Computed values

| compound | symmetry | method | result |
|---|---|---|---|
| orthorhombic Cs<sub>2</sub>PtP<sub>2</sub> | #63 | LDA | unit cell volume (Z = 4) 587.7 Å³ |
| monoclinic MgBi<sub>2</sub> | #12 | r2SCAN+rVV10 | unit cell volume (12 atoms) 343.6 Å³ |
| monoclinic ScInSi<sub>2</sub>O<sub>7</sub> | #12 | PBEsol | unit cell volume 518.7 Å³; number of formula units Z 4 |
| trigonal K<sub>2</sub>AlF<sub>6</sub> | #164 | r2SCAN+D3(BJ)-ATM | unit cell volume 121.3 Å³; number of atoms in the cell 9 |
| tetragonal Cd<sub>2</sub>SeS | #115 | PBEsol | unit cell volume (4 atoms) 105.9 Å³ |
| orthorhombic SrRhCoSnSi | #44 | LDA | unit cell volume 184.4 Å³; number of atoms in the cell 10 |
| rhombohedral TiSiCSn | #160 | HSE06 | unit cell volume (hexagonal axes, Z = 3) 215.1 Å³; volume per atom 17.93 Å³ |
| hexagonal CoSn | #194 | PBE | unit cell volume (4 atoms) 70.10 Å³; volume per atom 17.52 Å³ |
| rhombohedral Sc<sub>2</sub>SeS | #160 | r2SCAN | unit cell volume (hexagonal axes) 228.1 Å³; number of formula units Z 3 |
| tetragonal Hg<sub>6</sub>Cd | #123 | r2SCAN | unit cell volume (Z = 1) 189.8 Å³; volume per atom 27.12 Å³ |
| trigonal K<sub>3</sub>NaCr<sub>2</sub>O<sub>8</sub> | #164 | PBE | unit cell volume 233.9 Å³; number of formula units Z 1; volume per atom 16.71 Å³ |
| Mg3Y4Sn | R-3m | PBEsol | unit cell volume (hexagonal axes) 621.7 Å³; number of formula units Z 3; volume per atom 25.90 Å³ |
| MgZnSe2 | R3m | PBE+D3 | unit cell volume (hexagonal axes, 12 atoms) 297.9 Å³; volume per atom 24.83 Å³ |
| orthorhombic WRh<sub>2</sub>Cu | #47 | PBEsol | unit cell volume 54.09 Å³; number of formula units Z 1; volume per atom 13.52 Å³ |
| trigonal WTa<sub>2</sub>S<sub>2</sub>Se<sub>2</sub>Te<sub>2</sub> | #156 | rVV10 | unit cell volume (Z = 2) 421.3 Å³; volume per atom 23.41 Å³ |
| monoclinic TaNb<sub>2</sub>VC<sub>2</sub> | #8 | PBE | unit cell volume 160.5 Å³; number of formula units Z 2 |